At the r2SCAN+D3(BJ) level, a sheet of GeAsSe (Pnna) (1 layer) shows a cleavage energy Ecl of 0.3 J/m².